## Na3Gd(BO3)2 (P21/c, monoclinic)
DFT (r2SCAN) results
vibrational entropy (50 K): 17 J/(mol K)
vibrational entropy (100 K): 67 J/(mol K)
vibrational entropy (200 K): 166 J/(mol K)
vibrational entropy (298 K): 244 J/(mol K)
vibrational entropy (600 K): 410 J/(mol K)
vibrational entropy (1000 K): 551 J/(mol K)

## Sm2SiO4Se (Pbcm)
DFT (r2SCAN) results
vibrational entropy (50 K): 16.8 J/(mol K)
vibrational entropy (100 K): 53.6 J/(mol K)
vibrational entropy (200 K): 123.2 J/(mol K)
vibrational entropy (298 K): 178.4 J/(mol K)
vibrational entropy (600 K): 296.0 J/(mol K)
vibrational entropy (1000 K): 392.8 J/(mol K)

## Ag2MgGeS4 (Pmn21, orthorhombic)
DFT (r2SCAN) results
vibrational entropy (50 K): 47.2 J/(mol K)
vibrational entropy (100 K): 106.4 J/(mol K)
vibrational entropy (200 K): 202.4 J/(mol K)
vibrational entropy (298 K): 271.2 J/(mol K)
vibrational entropy (600 K): 403.2 J/(mol K)
vibrational entropy (1000 K): 504.0 J/(mol K)

## TiMnCoGe (F-43m, cubic)
DFT (r2SCAN) results
vibrational entropy (50 K): 2.4 J/(mol K)
vibrational entropy (100 K): 18.8 J/(mol K)
vibrational entropy (200 K): 60.8 J/(mol K)
vibrational entropy (298 K): 94.4 J/(mol K)
vibrational entropy (600 K): 160.0 J/(mol K)
vibrational entropy (1000 K): 210.0 J/(mol K)

## Rb2S2 (P-62m, hexagonal)
r²SCAN+rVV10 results
vibrational entropy (50 K): 32.0 J/(mol K)
vibrational entropy (100 K): 76.4 J/(mol K)
vibrational entropy (200 K): 134.4 J/(mol K)
vibrational entropy (298 K): 171.6 J/(mol K)
vibrational entropy (600 K): 239.6 J/(mol K)
vibrational entropy (1000 K): 290.0 J/(mol K)

## SrSn4 (Cmcm, orthorhombic)
DFT (r2SCAN) results
vibrational entropy (50 K): 55.0 J/(mol K)
vibrational entropy (100 K): 121.5 J/(mol K)
vibrational entropy (200 K): 202.0 J/(mol K)
vibrational entropy (298 K): 251.0 J/(mol K)
vibrational entropy (600 K): 337.5 J/(mol K)
vibrational entropy (1000 K): 401.0 J/(mol K)

## PdAs2O6 (P-31m, trigonal)
DFT (r2SCAN) results
vibrational entropy (50 K): 6.3 J/(mol K)
vibrational entropy (100 K): 27.9 J/(mol K)
vibrational entropy (200 K): 83.7 J/(mol K)
vibrational entropy (298 K): 137.7 J/(mol K)
vibrational entropy (600 K): 264.6 J/(mol K)
vibrational entropy (1000 K): 371.7 J/(mol K)

## Ba3Ga2Ge4O14 (P321, trigonal)
DFT (r2SCAN) results
vibrational entropy (50 K): 39 J/(mol K)
vibrational entropy (100 K): 133 J/(mol K)
vibrational entropy (200 K): 324 J/(mol K)
vibrational entropy (298 K): 481 J/(mol K)
vibrational entropy (600 K): 823 J/(mol K)
vibrational entropy (1000 K): 1099 J/(mol K)